## Hf8Ti4OsRu3 in I4/mmm
r²SCAN results
unit-cell volume: 585.7 Å³
number of formula units Z: 2

## NiCoV4O12 in C2
r2SCAN+U results
unit-cell volume (Z = 2): 476.6 Å³
volume per atom: 13.24 Å³

## HfSi in Cmmm
r²SCAN results
unit-cell volume: 69.88 Å³
number of atoms in the cell: 4
volume per atom: 17.47 Å³

## Sc2GaAlN4 in Imm2
PBEsol results
unit-cell volume: 325.9 Å³
number of formula units Z: 4

## La2CoInO6 in P21/c
r2SCAN+U results
unit-cell volume (Z = 2): 250.0 Å³

## Ta8CoSi3 in P422
r²SCAN results
unit-cell volume: 190.8 Å³
number of atoms in the cell: 12

## Cs2NaInAt6 in Fm-3m
r2SCAN+rVV10 results
unit-cell volume: 1858 Å³
number of formula units Z: 4
volume per atom: 46.44 Å³

## Al2GaN3 in Pm
PBEsol results
unit-cell volume: 129.3 Å³
number of atoms in the cell: 12

## NiGaSn in F-43m
r²SCAN results
unit-cell volume: 206.4 Å³
number of atoms in the cell: 12
volume per atom: 17.20 Å³

## Ga3PN2 in I-4m2
MACE-MPA-0 (machine-learned potential) results
unit-cell volume (Z = 2): 173.5 Å³

## Fe2AuC in C2/m
HSE12 results
remark: doubtful
unit-cell volume: 101.6 Å³
number of atoms in the cell: 8

## KH3P2O6 in P21/c
r²SCAN results
unit-cell volume (48 atoms): 609.6 Å³

## Mg5AgIn in P4/mmm
r²SCAN results
unit-cell volume (Z = 1): 157.2 Å³

## K2TiNiH6 in P-3m1
r2SCAN+rVV10 results
unit-cell volume (Z = 1): 141.4 Å³

## H2CrO2 in Cmc21
rVV10 results
remark: not the ground state
unit-cell volume (20 atoms): 186.2 Å³

## InBN2 in R3m
PET-OMAD-S (machine-learned potential) results
unit-cell volume (hexagonal axes, 12 atoms): 125.6 Å³

## K3Zn2F7 in I4/mmm
PBEsol results
unit-cell volume (Z = 2): 346.9 Å³

## Pb2Hg3SnS6 in P3m1
PBEsol results
unit-cell volume: 270.3 Å³
number of atoms in the cell: 12

## Al5NP3As in Imm2
PET-OMat-S (machine-learned potential) results
unit-cell volume (20 atoms): 374.6 Å³
volume per atom: 18.73 Å³

## Sc2BrCl2 in C2/m
r²SCAN results
unit-cell volume: 519.6 Å³
number of atoms in the cell: 20

## Te in R-3m
r2SCAN+rVV10 results
unit-cell volume (hexagonal axes): 95.49 Å³
number of atoms in the cell: 3
volume per atom: 31.83 Å³

## LaBiIn2O6 in Pmn21
MACE-MPA-0 (machine-learned potential) results
unit-cell volume: 285.9 Å³
number of atoms in the cell: 20

## cubic SrZrO3 in Pm-3m
r²SCAN results
unit-cell volume: 70.99 Å³
number of atoms in the cell: 5

## Ba3NAs in Pm-3m
PET-OMat-S (machine-learned potential) results
unit-cell volume (5 atoms): 165.2 Å³

## NaNi2SbAs2 in P63/mmc
r²SCAN results
unit-cell volume (Z = 2): 221.5 Å³

## CrWN2 in Cmcm
r²SCAN results
unit-cell volume (Z = 4): 162.9 Å³
volume per atom: 10.18 Å³

## EuZnSbF in P4/nmm
PBEsol results
unit-cell volume: 162.1 Å³
number of atoms in the cell: 8

## Mn2Zr5N8 in I4/mmm
r²SCAN results
unit-cell volume (30 atoms): 365.1 Å³
volume per atom: 12.17 Å³

## Ga5Si2As5Te4 in C222
r2SCAN+rVV10 results
unit-cell volume (64 atoms): 1667 Å³

## Cd2SSe in P3m1
PBEsol results
unit-cell volume (4 atoms): 105.9 Å³
volume per atom: 26.48 Å³

## Hf2Ta3Si4 in P21/c
r²SCAN results
unit-cell volume (18 atoms): 292.3 Å³

## ZrTiTe3 in P21/m
PBEsol results
unit-cell volume (10 atoms): 253.0 Å³